DFT results

Q: What does HSE06 give for MnAl3Sb3Se in Pmm2 (wavelength: 248)?
A: The index of refraction at λ = 248 nm (HSE06) is 2.77 and the birefringence at 248 nm from the HSE06 band structure is 0.226.